Simulation summary

| crystal | symmetry | method | result |
|---|---|---|---|
| YScB4 | Immm | r2SCAN | ε_2^inter(3 eV) 9.7; ε_2^inter(5 eV) 7.5 |
| La3Pd3Te4 | I-43d | r²SCAN+rVV10 | ε_2^inter(3 eV) 12; ε_2^inter(5 eV) 11 |
| PrAu2Al2 | P4/nmm | r2SCAN | ε_2^inter(3 eV) 10; ε_2^inter(5 eV) 8.3 |
| L21 Mn2VSi | - | r2SCAN | ε_2^inter(3 eV) 35; ε_2^inter(5 eV) 8.6 |
| Zr2Cu2Ga | Immm | r2SCAN | ε_2^inter(3 eV) 9.1; ε_2^inter(5 eV) 9.4 |
| LaNiSi | P213 | r2SCAN | ε_2^inter(3 eV) 11; ε_2^inter(5 eV) 8.4 |
| Co5Pt4 | I4/mmm | r2SCAN | ε_2^inter(3 eV) 12; ε_2^inter(5 eV) 6.1 |
| Cs3PbBi2 | Ibam | r²SCAN+rVV10 | ε_2^inter(0.5 eV) 0.52; ε_2^inter(0.75 eV) 3.8; ε_2^inter(1 eV) 9.1; ε_2^inter(1.25 eV) 4.9; ε_2^inter(1.5 eV) 5.3; ε_2^inter(2 eV) 8.7 |
| ZnIn6Sn | C2/m | r2SCAN | ε_2^inter(3 eV) 4.5; ε_2^inter(5 eV) 1.0 |
| LaAgZn | Imm2 | r2SCAN | ε_2^inter(3 eV) 7.5; ε_2^inter(5 eV) 5.0 |
| SrPdBi2 | Cmcm | r²SCAN+rVV10 | ε_2^inter(3 eV) 9.4; ε_2^inter(5 eV) 7.0 |
| Hf3CuC | Cmcm | r2SCAN | ε_2^inter(3 eV) 8.1; ε_2^inter(5 eV) 7.8 |